DFT results

With a dielectric-dependent hybrid with spin–orbit coupling, we obtain for the CaTi0.75Sn0.25O3/KNbO3 interface, pseudomorphic on GdScO3(001) a hole barrier from the first layer into the second of -0.215 eV, a theoretical first layer's gap of 4.109 eV and a theoretical second layer's gap of 2.932 eV.
Calculations on the Ge/Al0.0625Ga0.9375As0.8125P0.1875 interface, pseudomorphic on Ge(110) with HSE06 with spin–orbit coupling yield a hole barrier from the first layer into the second of 0.682 eV, a theoretical first layer's gap of 0.716 eV and a theoretical second layer's gap of 1.505 eV.
Calculations on the β-Ga2O3/β-Ga1.75In0.25O3 interface, pseudomorphic on β-Al0.25Ga1.75O3(−201) with a dielectric-dependent hybrid with spin–orbit coupling (remark: this method failed a lab check: barrier for holes) yield a hole barrier from the first layer into the second of -0.168 eV.
Calculations on the AlN/Ga0.3125Al0.6875N interface, pseudomorphic on AlN(0001) with HSE06 with spin–orbit coupling (remark: this method failed a lab check: barrier for holes) yield a hole barrier from the first layer into the second of -0.277 eV.